First-principles data

r2SCAN meta-GGA predicts that hexagonal AlN2Zr3 in P63/mmc has an isochoric heat capacity (50 K) of 16.8 J/(mol K), an isochoric heat capacity (100 K) of 57.0 J/(mol K), an isochoric heat capacity (200 K) of 103.8 J/(mol K), an isochoric heat capacity (298 K) of 124.2 J/(mol K), an isochoric heat capacity (600 K) of 142.2 J/(mol K) and an isochoric heat capacity (1000 K) of 147.0 J/(mol K).